cubic perovskite potassium manganese fluoride (Pm-3m) by r²SCAN+U -> K 3p orbital occupancy per atom 6.0, occupied K 3p band centre relative to the VBM -12.65 eV, Mn 3d orbital occupancy per atom 5.2, occupied Mn 3d band centre relative to the VBM -1.57 eV, F 2p orbital occupancy per atom 5.8, occupied F 2p band centre relative to the VBM -4.22 eV
BaPtSi4 (C2/m) by r²SCAN -> imaginary part of the interband dielectric function at 3 eV 16, imaginary part of the interband dielectric function at 5 eV 9.1
Ga2Ni2Pr3 (Pbcm) by r²SCAN -> Pr 5d orbital occupancy per atom 2.3, praseodymium 5d band centre (filled states only, Fermi level at zero) -1.88 eV, Ni 3d orbital occupancy per atom 8.9, nickel 3d band centre (filled states only, Fermi level at zero) -1.83 eV, Ga 4s orbital occupancy per atom 1.2, gallium 4s band centre (filled states only, Fermi level at zero) -6.47 eV
AgRuSc2 (P4/mmm) by r²SCAN -> ρλ along the worst axis 17.2 ×10⁻¹⁶ Ω m²
orthorhombic perovskite potassium niobate, +2.4% (001) biaxial strain by HSE -> calculated min. direct gap 4.263 eV
Pd2Ni (C2/m) by r²SCAN -> elastic constant C46 16.7 GPa
a-(SiO2)0.795(Na2O)0.205 by r²SCAN+rVV10 (remark: a learned potential made the glass) -> minimum thermal conductivity κ_min at 300 K from the Cahill model 0.94 W/m·K, high-temperature limit of the Cahill-Pohl minimum thermal conductivity 1.0 W/m·K, longitudinal speed of sound 5.02 km/s, shear wave velocity 3.04 km/s
C14H14ClN3O (P-1) by r²SCAN+rVV10 -> mean atomic volume 10.0 Å3/atom
YBa2Ag3O6 (P4/mmm) by HSE (remark: doubtful) -> density of states within about 0.4 eV of the Fermi energy 0.085 states/eV per atom
K2GeF6 (P-3m1) by HSE -> net spin moment 0.00 Bohr magnetons per atom
Rb2TeO3 (P21/c) by r²SCAN+rVV10 -> splitting between the lowest and next conduction bands at the conduction band minimum 0.20 eV, minimum splitting between the top two valence bands near the VBM 0.00 eV, hole effective mass in the lightest direction 2.14 m0, largest principal effective mass of holes 7.25 m0, energy separation between the VBM and the opposite-spin valence band edge 0.00 eV, energy separation between the highest and second-highest valence bands at the VBM k-point 0.11 eV
Co2Ra3H12 (P-3m1) by r²SCAN shifted to the HSE06 gap -> zero-frequency electronic refractive index 1.90, electronic part of the relative permittivity (ε_el) 3.63, index of refraction at 589 nm 1.95, zero-frequency electronic birefringence Δn(0) 0.010, birefringence value (Δn) at λ = 589 nm 0.010, Abbe value 31
Mg2InSn (P4/mmm) by r²SCAN -> unscreened Drude plasma energy 8.86 eV, minimum principal-axis bare plasma energy ħω_p,min 8.14 eV, lowest plasmon energy 12.21 eV, plasmonic figure of merit −ε′/ε″ at 633 nm 0.67, solar absorptivity of the opaque material 19 %, light transmittance τ_v of a 10 nm layer 15 %
monolayer MoSe2 on TiN(110) by r²SCAN+rVV10 -> unrelaxed W_sep 1.25 J/m^2, interface distance d 2.48 Å, contact work function 3.07 eV, vacuum level shift on adding the 2D layer 1.17 eV
GaZn3Ba2 (Pmm2) by GGA-PBEsol -> wavenumber of the lowest-lying optical phonon at the Brillouin zone centre (negative if imaginary) 51.00 cm-1
AgAl3As2Se2 (P-4m2), (114) surface, ending in AgAl3As2Se2 over AgAl3As2Se2, from the bulk band edges by HSE -> conduction band minimum below the vacuum level 3.71 eV
spinel MgLu2Se4, temperature: 600 K by r²SCAN+rVV10 -> phonon thermal conductivity (κ_ph) 2.6 W/m·K, lattice contribution to thermal conductivity in the isotopically pure limit 2.6 W/m·K, phonon thermal conductivity for a grain size of 100 nm 1.6 W/m·K, lattice heat diffusivity 1.7 mm²/s, isochoric heat capacity Cv 1.54 MJ/(m³ K), heat-capacity-weighted anharmonic linewidth (% of frequency) 3.0
Nb2MoCr2N5 (P1) by HSE (remark: doubtful) -> net spin moment 0.30 Bohr magnetons per atom
CuAsSe (Pnma) by r²SCAN -> ρλ along the worst axis 361 ×10⁻¹⁶ Ω m²
Zn2Cu2Ca3P4 (P-3m1) by r²SCAN + SOC (remark: The undoped crystal's own electrons and holes change the coefficient by 10 μV/K or more up to 10¹⁸ per cm³ at 300 K, up to 10¹⁹ at 600 K and up to 10²⁰ at 900 K, and the second set's often at heavier doping and lower temperature too. Those values hang on the gap, and on giving electrons and holes the same relaxation time. r2SCAN usually makes a gap too narrow. HSE06 gives these bands a gap of 0.64 eV) -> S_a (undoped, 300 K) 222 μV/K, S_a (undoped, 600 K) 137 μV/K, S_a (undoped, 900 K) 96 μV/K, thermopower S (undoped, c direction, 300 K) -423 μV/K, thermopower S (undoped, c direction, 600 K) -352 μV/K, thermopower S (undoped, c direction, 900 K) -319 μV/K
La5GaSe8 (I-4), holes by HSE06 + SOC -> 900 K Seebeck coefficient when doped to 1e+18 carriers per cubic centimeter 668 μV/K, 900 K Seebeck coefficient when doped to 1e+19 carriers per cubic centimeter 470 μV/K, 900 K Seebeck coefficient when doped to 1e+20 carriers per cubic centimeter 273 μV/K, 900 K Seebeck coefficient when doped to 1e+21 carriers per cubic centimeter 87 μV/K
Au2Cs2TeSe (Amm2), superlattice with a 1 + 1 repeat by HSE -> calculated band gap 2.53 eV
Ir2SrAs2 (P3_221) by r²SCAN -> electron density-of-states effective mass 2.0 m0, effective density of states in the conduction band at 300 K 7.3e+19 per cm³, energy difference between the first and second conduction bands 0.16 eV, hole effective mass m_p* 0.58 m0, density of states effective mass of holes 1.9 m0, valence-band effective DOS at 300 K 6.7e+19 per cm³
LiC3O3N3H3Cl (R3m) by r²SCAN+rVV10 -> zz component of the O electric-field-gradient tensor in its principal axis system -14.1 ×10²¹ V/m², quadrupole asymmetry parameter for oxygen 0.54, size of the O NMR quadrupolar coupling C_Q 8.70 MHz, position of the highest-frequency peak in the oxygen NQR spectrum 2.48 MHz, zz component of the N electric-field-gradient tensor in its principal axis system -6.72 ×10²¹ V/m², quadrupole asymmetry parameter for nitrogen 0.50